Calculated properties

According to MACE-MPA-0 (machine-learned potential), Lu₂Pd₂Ge in Immm has a ΔH_f of -0.88 eV per atom. According to DFT-PBEsol, Ru₂Ga₃ in I4/mmm has a lowest Γ-point phonon frequency excluding acoustic modes (imaginary reported as negative) of 110.5 cm^-1. According to DFT-HSE06, Ge₃Si₃C₂ in Pm ((001)-plane biaxial strain: +1.5%, cell clamped out of plane) has an average DOS within approximately ±0.2 eV of the Fermi level of 0.063 states/eV per atom. At the DFT-r2SCAN level, the (112̄0) face of Sn₃SeTe₂ in P3̄m1 (6.5 Å thick film) (remark: doubtful) shows a WF of 4.34 eV. According to DFT-r2SCAN, Hf2TiN3 in I4/mmm has a magnitude of e²qQ/h at the Ti site of 6.88 MHz and a highest Ti NQR frequency of 1.47 MHz. At the r2SCAN+rVV10 level, the (0001) face of Nd₃N₂Cl in P6₃/mmc shows a surface formation energy of 0.71 J m⁻². At the DFT-r2SCAN level, YScAs₂O₈ in I4̄m2 shows a ΔH_f of -2.54 eV per atom. At the r2SCAN+rVV10 level, Cs3Ce2PuTe6 in C2/m shows a mean Bader basin volume V_Bader of Cs of 40.9 Å^3, a mean Bader basin volume V_Bader of Ce of 23.2 Å^3, a mean Bader basin volume V_Bader of Pu of 23.9 Å^3 and a mean Bader basin volume V_Bader of Te of 51.0 Å^3. At the DFT-PBEsol level, LiZrPdGa in I4̄m2 shows a mean atomic volume of 15.3 Å³ per atom. According to DFT-r2SCAN, AgCu₃F₆ in C2/m has a K_0 of 71 GPa. According to RPBE against the same mixture relaxed again, Ni3In in Pm-3m (compare: mixture) has a RPBE energy relative to the mixture of competing phases of 56 meV/atom. At the DFT-r2SCAN level, Sr₃Zn₃Ga in C2/m shows a distance between the nearest zinc and gallium atoms of 2.59 angstrom, a minimum Zn–Zn interatomic distance of 2.60 angstrom and a distance between the nearest strontium and zinc atoms of 3.21 angstrom. At the DFT-r2SCAN level, Mg₃Rh₃Zn in Cmmm shows a small-sphere absorption in water over the 400–700 nm range of 22 μm²/μm³ and a small-sphere absorption in water over the 700–1350 nm range of 7.6 μm²/μm³. In experiments on CrVO4 (Cmcm), the Néel temperature is 50 K (CrVO4 type, approximate). According to r2SCAN+U, orthorhombic CrVO4 in Cmcm has a Néel point of 28 K, a mean-field critical temperature of 41 K, a Weiss constant θ of -28 K, a magnon band width of 11 meV, a maximum spin-wave velocity of 2.6 km/s and a lowest spin-wave speed c_min of 1.8 km/s. According to DFT-HSE06, a Sᵢ center in Cd₅SeS₄ in R3m has a (1+/2+) thermodynamic transition level above the valence band edge of 0.05 eV, a (1+/2+) thermodynamic transition level below the conduction band edge of 1.67 eV, a (0/1+) thermodynamic transition level above the valence band edge of 0.28 eV and a (0/1+) thermodynamic transition level below the conduction band edge of 1.43 eV. According to DFT (LDA), NbVC in P2₁/m has an average DOS within approximately ±0.2 eV of the Fermi level of 0.618 states/eV per atom. At the DFT-r2SCAN level, Ag₂CuAlO₄ in P2/m shows a computed smallest direct gap of 0.81 eV. According to r2SCAN+rVV10, cubic cadmium selenide (110)/magnesium phosphide (110) has a work of separation of 1.37 J m⁻², a minimum interfacial distance of 2.49 angstrom and a potential step due to the interface dipole of 0.524 eV. According to DFT-r2SCAN, CaHfTiPt₂ in I4̄m2 has a V_zz at the Ti nucleus of 2.58 ×10²¹ V/m², an electric field gradient asymmetry η at the titanium nucleus of 0.00, a magnitude of e²qQ/h at the Ti site of 15.4 MHz and a highest Ti NQR frequency of 3.30 MHz. According to DFT-r2SCAN, TiRu₂IrAl₂ in Cmmm has a mean atomic volume of 13.7 Å³ per atom. According to DFT-r2SCAN, Na₂MoO₃(SeO₃) in P2₁3 has a Na phonon band center of 168 cm^-1, a Mo phonon band center of 278 cm^-1, a Se phonon band center of 261 cm^-1 and an O phonon band center of 441 cm^-1. At the DFT-HSE06 level, VNi in P2₁/m (under uniaxial strain of -0.8% in the [010] direction) shows a lowest Γ-point phonon frequency excluding acoustic modes (imaginary reported as negative) of 128.5 cm^-1. According to r2SCAN+rVV10, Na3BaSr2BiAs2 in Amm2 has a hole effective mass along the a axis of 0.21 m_0, a hole effective mass along c of 2.5 m_0 and an effective hole mass parallel to b of 2.7 m_0. At the DFT-r2SCAN level, Zr₆MoWN₁₂ in Cm (under uniaxial strain of +1% in the [010] direction) shows a d_max from Mo to its first coordination shell of 1.884 angstrom and an avg. transverse strain ε_T of -0.218 %.